Calculated properties

HSE06 + spin-orbit coupling gives electrons in Sr2SnTe2S2 in P21/m a thermopower at 300 K for a doping level of 1e+18 cm⁻³ of -418 μV/K, a thermopower at 300 K for a doping level of 1e+19 cm⁻³ of -226 μV/K and a thermopower at 300 K for a doping level of 1e+20 cm⁻³ of -78 μV/K.

r2SCAN+rVV10 with HSE06 band edges predicts that P-3m1 MgO2H2(0001) on Fm-3m K2S(111) has a VBO (film relative to the substrate) of -1.70 eV and a CBO (film relative to the substrate) of 1.49 eV.

r²SCAN gives Pd9ZnBi2 in P4/mmm, no. 123 a shear modulus of elasticity of 46.1 GPa, an E-modulus of 126 GPa, a Poisson coefficient of 0.36, a ρ of 12.2 g/cm3, an inverse volume compressibility of 151 GPa and a universal anisotropy index A^U of 0.48.

r²SCAN gives AuAs in P-3m1, no. 164 a 300 K lattice-scattering resistivity in the basal plane of 12.09 uOhm cm, a 300 K lattice-scattering resistivity along c of 20.04 uOhm cm, a dimensionless electron–phonon coupling λ_el-ph of 0.471 and an electron mean free path (EMFP) at 300 K of 9.585 nm.

r²SCAN gives a nitrogen–antimony defect pair (N_O–Sb_Sn) in rutile SnO2 (remark: N_O–Sb_Sn(+6) may not be converged; the host may rearrange around N_O–Sb_Sn(+6); N_O(+5) can rearrange into a lower defect; N_O(+5) may not be converged; the host may rearrange around N_O(+5)) a binding energy for N_O[+5] + Sb_Sn[+1] -> (N_O–Sb_Sn)[+6] (> 0 is attractive) of -0.69 eV.

r²SCAN predicts that CrRh6Pd in P4/mmm, no. 123 has a net magnetization of 0.052 T and a spin polarization P at the Fermi energy of 28 %.

r²SCAN gives Rh2IrPt in R-3m a density of states at the Fermi energy including spin-orbit interaction of 1.25 per eV per atom and a cohesive energy E_c including the spin-orbit interaction of 5.55 eV/atom.

HSE gives a nitrogen dopant on a tellurium site in Rb5LiO2Te in P4/mmm, no. 123 a trap level E_t − E_v (+1/0) of 1.21 eV and a trap depth E_c − E_t (+1/0) of 0.75 eV.

HSE predicts that BaSr3I4Br4 in Pm, no. 6 has a calculated E_gap of 4.55 eV.

r2SCAN+rVV10 predicts that Ir(001) on Sr-ended SrSnO3(010) (orthorhombic perovskite structure) has an interface distance d_int of 2.46 angstrom.

r²SCAN gives CoAl6 (001) in Cmcm, no. 63 (terminated by half a plane of Al over Al) an Al surface-atom displacement along the outward normal, referenced to the slab center of -0.01 angstrom.

r²SCAN gives Pd8P2Te in C2/m, no. 12 a free-carrier plasma energy without interband screening of 3.48 eV, a smallest eigenvalue of the unscreened plasma frequency tensor of 3.05 eV, a lowest plasmon energy ħω_pl of 16.73 eV, a −ε′/ε″ (633 nm) of 0.35, a solar-weighted absorptance of an optically thick sample of 40 % and a fraction of daylight transmitted by a 10-nm-thick film of 32 %.